Calculated properties

Within PBEsol, DyAu2In in Fm-3m is found to have a unit cell volume (Z = 4) of 328.1 Å³.
Within r2SCAN, B₈Cr₃V in Cm is found to have a unit cell volume of 189.8 Å³, a number of atoms in the cell of 24 and a volume per atom of 7.910 Å³.
MgSe₄Zn₃ in R3m was studied in HSE06, where its unit cell volume (hexagonal axes, 24 atoms) equals 574.5 Å³.
Within MACE-MPA-0 (machine-learned potential), Al₃GaMn₂Ni₁₀ in Amm2 is found to have a cell volume of 378.8 Å³ and a number of atoms in the cell of 32.
C₃Sc₂W₂ in C2/m was studied in MACE-MPA-0 (machine-learned potential), where its conventional cell volume equals 183.0 Å³, its number of atoms in the cell equals 14 and its volume per atom equals 13.07 Å³.
Within PBEsol+U, Ca₆FNSi₂ in Fm3̄m is found to have a unit-cell volume (40 atoms) of 846.2 Å³ and a volume per atom of 21.15 Å³.
GeHf₃N₈Si₂ in Pm was studied in PBEsol, where its unit cell volume equals 193.3 Å³ and its number of atoms in the cell equals 14.
B2 iron monosilicide was studied in LDA, where its cell volume equals 19.88 Å³ and its number of atoms in the cell equals 2.